{"formula": "Al3InGa2As6", "sg": "P1, #1", "xc": "PET-OMat-S (machine-learned potential)", "cell volume V [Å³]": 294.5, "number of formula units Z": 1}
{"formula": "PtPd6Ag", "sg": "P4/mmm, #123", "xc": "MACE-MPA-0 (machine-learned potential)", "cell volume V (Z = 1) [Å³]": 126.1, "volume per atom [Å³]": 15.76}
{"formula": "TaCoCu4", "sg": "F-43m, #216", "xc": "r2SCAN", "remark": "doubtful: a missing or small moment may come from starting with too little spin, or none", "cell volume (Z = 4) [Å³]": 292.1}
{"formula": "nickeline (nickel arsenide)", "sg": "P63/mmc, #194", "xc": "r2SCAN", "volume of the unit cell (4 atoms) [Å³]": 56.32, "volume per atom [Å³]": 14.08}
{"formula": "Ta5TiSi8", "sg": "Amm2", "xc": "PBEsol", "unit cell volume (Z = 2) [Å³]": 417.0}
{"formula": "Mo3Ag", "sg": "Pm-3n, #223", "xc": "PET-OMAD-S (machine-learned potential)", "conventional cell volume [Å³]": 123.4, "number of atoms in the cell": 8, "volume per atom [Å³]": 15.42}
{"formula": "tantalum diboride", "sg": "R-3m, #166", "xc": "HSE06", "cell volume (hexagonal axes) [Å³]": 93.27, "number of formula units Z": 3}
{"formula": "MnCoAs", "sg": "F-43m", "xc": "r2SCAN", "unit cell volume [Å³]": 170.0, "number of atoms in the cell": 12}
{"formula": "Li3Zn", "sg": "P4/mmm, #123", "xc": "r2SCAN", "volume of the conventional unit cell [Å³]": 69.20, "number of formula units Z": 1}
{"formula": "LaVTeO6", "sg": "P-421m, #113", "xc": "r2SCAN+rVV10", "cell volume (Z = 2) [Å³]": 254.3, "volume per atom [Å³]": 14.13}
{"formula": "Ge2Si3C5", "sg": "P3m1, #156", "xc": "PET-OMat-S (machine-learned potential)", "cell volume [Å³]": 111.5, "number of atoms in the cell": 10}
{"formula": "Sr4Pt", "sg": "Pm-3m, #221", "xc": "r2SCAN", "unit-cell volume [Å³]": 222.4, "number of atoms in the cell": 5}